Compound & Symmetry & Method & Result \\
\hline
Zr2NbGe & P4/mmm & r2SCAN meta-GGA & Zr-4d N(EF) per eV per Zr atom 0.84; Nb-4d N(EF) per eV per Nb atom 1.07; Ge-4s N(EF) per eV per Ge atom 0.017; Ge-4p N(EF) per eV per Ge atom 0.31 \\
La2Ir4CuSn3 & P-4m2 & r2SCAN meta-GGA & La-5d N(EF) per eV per La atom 0.55; La-4f N(EF) per eV per La atom 0.094; Ir-5d N(EF) per eV per Ir atom 0.46; Cu-3d N(EF) per eV per Cu atom 0.16; Sn-5s N(EF) per eV per Sn atom 0.068; Sn-5p N(EF) per eV per Sn atom 0.35 \\
ScNiGa4 & Cmcm & r2SCAN meta-GGA & Sc-3d N(EF) per eV per Sc atom 0.55; Ni-3d N(EF) per eV per Ni atom 0.27; Ga-4s N(EF) per eV per Ga atom 0.043; Ga-4p N(EF) per eV per Ga atom 0.17 \\
La10Bi3Sb3 & P-62m & r2SCAN+rVV10 & La-5d N(EF) per eV per La atom 0.86; La-4f N(EF) per eV per La atom 0.075; Bi-6s N(EF) per eV per Bi atom 0.006; Bi-6p N(EF) per eV per Bi atom 0.076; Sb-5s N(EF) per eV per Sb atom 0.005; Sb-5p N(EF) per eV per Sb atom 0.065 \\
Y2In & P63/mmc & r2SCAN meta-GGA & Y-4d N(EF) per eV per Y atom 1.06; In-5s N(EF) per eV per In atom 0.008; In-5p N(EF) per eV per In atom 0.20 \\
YMgSe₂ & R3m, no. 160 & r2SCAN meta-GGA & Y-4d N(EF) per eV per Y atom 0.25; Se-4p N(EF) per eV per Se atom 0.016 \\
Eu2Pt3Si5 & Ibam & r2SCAN meta-GGA & Eu-5d N(EF) per eV per Eu atom 0.29; Eu-4f N(EF) per eV per Eu atom 0.97; Pt-5d N(EF) per eV per Pt atom 0.14; Si-3p N(EF) per eV per Si atom 0.18 \\
AgAl₅ & P3̄m1, no. 164 & r2SCAN meta-GGA & Ag-4d N(EF) per eV per Ag atom 0.054; Al-3p N(EF) per eV per Al atom 0.27 \\
W₂TeSe₃ & Pm, no. 6 & r2SCAN+rVV10 & W-5d N(EF) per eV per W atom 0.11; Te-5s N(EF) per eV per Te atom 0.001; Te-5p N(EF) per eV per Te atom 0.060; Se-4p N(EF) per eV per Se atom 0.060 \\
Ba₂Mg₃Zn & R3̄m, no. 166 & r2SCAN meta-GGA & Ba-5d N(EF) per eV per Ba atom 1.88; Zn-3d N(EF) per eV per Zn atom 0.005 \\
Y₄GaTe₂Se & P2/m, no. 10 & r2SCAN+rVV10 & Y-4d N(EF) per eV per Y atom 0.54; Ga-4s N(EF) per eV per Ga atom 0.003; Ga-4p N(EF) per eV per Ga atom 0.32; Te-5s N(EF) per eV per Te atom 0.003; Te-5p N(EF) per eV per Te atom 0.085; Se-4p N(EF) per eV per Se atom 0.043 \\
La6NiRhIn2 & P-1 & r2SCAN meta-GGA & La-5d N(EF) per eV per La atom 0.80; La-4f N(EF) per eV per La atom 0.10; Ni-3d N(EF) per eV per Ni atom 0.12; Rh-4d N(EF) per eV per Rh atom 0.15; In-5s N(EF) per eV per In atom 0.012; In-5p N(EF) per eV per In atom 0.59 \\
Sr₂Rh₁₂Ge₇ & P6̄, no. 174 & r2SCAN meta-GGA & Sr-4d N(EF) per eV per Sr atom 0.20; Rh-4d N(EF) per eV per Rh atom 0.61; Ge-4s N(EF) per eV per Ge atom 0.038; Ge-4p N(EF) per eV per Ge atom 0.25 \\
Sc8CN3 & R-3m & r2SCAN meta-GGA & Sc-3d N(EF) per eV per Sc atom 0.81; C-2p N(EF) per eV per C atom 0.049; N-2p N(EF) per eV per N atom 0.027 \\
Ba₂LaSnS₅ & Cmc2₁, no. 36 & r2SCAN+rVV10 & Ba-5d N(EF) per eV per Ba atom 0.008; La-5d N(EF) per eV per La atom 0.019; La-4f N(EF) per eV per La atom 0.003; Sn-5s N(EF) per eV per Sn atom 0.16; Sn-5p N(EF) per eV per Sn atom 0.047; S-3p N(EF) per eV per S atom 0.040 \\
VNiGa₂ & P4/mmm, no. 123 & r2SCAN meta-GGA & V-3d N(EF) per eV per V atom 0.55; Ni-3d N(EF) per eV per Ni atom 0.38; Ga-4s N(EF) per eV per Ga atom 0.014; Ga-4p N(EF) per eV per Ga atom 0.16 \\
Pd₈GaAl₂ & Immm, no. 71 & r2SCAN meta-GGA & Pd-4d N(EF) per eV per Pd atom 0.22; Ga-4s N(EF) per eV per Ga atom 0.11; Ga-4p N(EF) per eV per Ga atom 0.23; Al-3p N(EF) per eV per Al atom 0.28 \\
Zr₂Pt₂Bi & P4/mbm, no. 127 & r2SCAN meta-GGA & Zr-4d N(EF) per eV per Zr atom 0.76; Pt-5d N(EF) per eV per Pt atom 0.16; Bi-6s N(EF) per eV per Bi atom 0.12; Bi-6p N(EF) per eV per Bi atom 0.22 \\
La₂Ga₅Al₃ & Ibam, no. 72 & r2SCAN meta-GGA & La-5d N(EF) per eV per La atom 0.53; La-4f N(EF) per eV per La atom 0.14; Ga-4s N(EF) per eV per Ga atom 0.071; Ga-4p N(EF) per eV per Ga atom 0.18; Al-3p N(EF) per eV per Al atom 0.17 \\
PrPdSb & P6₃/mmc, no. 194 & r2SCAN meta-GGA & Pr-5d N(EF) per eV per Pr atom 0.72; Pd-4d N(EF) per eV per Pd atom 0.095; Sb-5s N(EF) per eV per Sb atom 0.005; Sb-5p N(EF) per eV per Sb atom 0.073 \\
Sc₈Sb₃PTe₄ & R3̄m, no. 166 & r2SCAN meta-GGA & Sc-3d N(EF) per eV per Sc atom 1.00; Sb-5s N(EF) per eV per Sb atom 0.004; Sb-5p N(EF) per eV per Sb atom 0.073; P-3p N(EF) per eV per P atom 0.039; Te-5s N(EF) per eV per Te atom 0.005; Te-5p N(EF) per eV per Te atom 0.086 \\
NiInNbSe₃ & P2₁/m, no. 11 & r2SCAN meta-GGA & Ni-3d N(EF) per eV per Ni atom 0.20; In-5s N(EF) per eV per In atom 0.012; In-5p N(EF) per eV per In atom 0.058; Nb-4d N(EF) per eV per Nb atom 0.28; Se-4p N(EF) per eV per Se atom 0.058 \\
Y₂Ni₃ & Cmce, no. 64 & r2SCAN meta-GGA & Y-4d N(EF) per eV per Y atom 0.62; Ni-3d N(EF) per eV per Ni atom 0.44 \\
Eu2Ni2Al3 & C2/m & r2SCAN meta-GGA & Eu-5d N(EF) per eV per Eu atom 0.59; Eu-4f N(EF) per eV per Eu atom 0.66; Ni-3d N(EF) per eV per Ni atom 0.49; Al-3p N(EF) per eV per Al atom 0.42 \\
Y₂Rh₄AlGe₃ & P4̄m2, no. 115 & r2SCAN meta-GGA & Y-4d N(EF) per eV per Y atom 1.03; Rh-4d N(EF) per eV per Rh atom 0.60; Al-3p N(EF) per eV per Al atom 0.63; Ge-4s N(EF) per eV per Ge atom 0.056; Ge-4p N(EF) per eV per Ge atom 0.54 \\
Ca₂Pt₄AuGa₃ & P4̄m2, no. 115 & r2SCAN meta-GGA & Ca-3d N(EF) per eV per Ca atom 0.25; Pt-5d N(EF) per eV per Pt atom 0.22; Au-5d N(EF) per eV per Au atom 0.13; Ga-4s N(EF) per eV per Ga atom 0.10; Ga-4p N(EF) per eV per Ga atom 0.40 \\
SrHf₃N₄ & P6₃/mmc, no. 194 & r2SCAN meta-GGA & Sr-4d N(EF) per eV per Sr atom 0.21; Hf-5d N(EF) per eV per Hf atom 0.34; N-2p N(EF) per eV per N atom 0.065 \\
WCoRh2 & Amm2 & r2SCAN meta-GGA & W-5d N(EF) per eV per W atom 0.38; Co-3d N(EF) per eV per Co atom 0.49; Rh-4d N(EF) per eV per Rh atom 0.40 \\
Mg₄IrAu₃ & P4/mmm, no. 123 & r2SCAN meta-GGA & Ir-5d N(EF) per eV per Ir atom 0.27; Au-5d N(EF) per eV per Au atom 0.044 \\
K₂SrCu₃F₁₂ & R3̄m, no. 166 & r2SCAN meta-GGA & Sr-4d N(EF) per eV per Sr atom 0.001; Cu-3d N(EF) per eV per Cu atom 0.84; F-2p N(EF) per eV per F atom 0.11 \\
Ti2Ni3CuAl2 & P3m1 & r2SCAN meta-GGA & Ti-3d N(EF) per eV per Ti atom 0.68; Ni-3d N(EF) per eV per Ni atom 0.23; Cu-3d N(EF) per eV per Cu atom 0.068; Al-3p N(EF) per eV per Al atom 0.23 \\
Ni₂CoSb & P4/mmm, no. 123 & r2SCAN meta-GGA & Ni-3d N(EF) per eV per Ni atom 0.25; Co-3d N(EF) per eV per Co atom 0.34; Sb-5s N(EF) per eV per Sb atom 0.026; Sb-5p N(EF) per eV per Sb atom 0.24 \\